{"compound": "Cd2B", "space_group": "P-3m1", "method": "RPA@r²SCAN", "remark": "doubtful: it includes the strain energy of another functional's geometry", "ΔH_f [eV atom⁻¹]": 0.2}
{"compound": "CaCuGeO4·H2O", "space_group": "#14", "method": "r²SCAN shifted to the HSE06 gap", "direct absorption onset at α = 1 μm⁻¹ [eV]": 4.17, "calculated absorption onset relative to the band gap [eV]": 0.00, "direct absorption onset at α = 10 μm⁻¹ [eV]": 4.17, "direct-transition absorption coefficient α(589 nm) [per μm]": 0.00, "ideal solar cell efficiency for a 0.5 μm thick absorber with direct absorption only [%]": 0.0}